Calculated properties

We ran r2SCAN on orthorhombic Ag<sub>2</sub>LiSb in Pmmn and found that its energy above the convex hull of competing phases is 3 meV per atom, its E<sub>coh</sub> per atom is 2.72 eV/atom and its DOS at E<sub>F</sub> is 0.06 per eV per atom.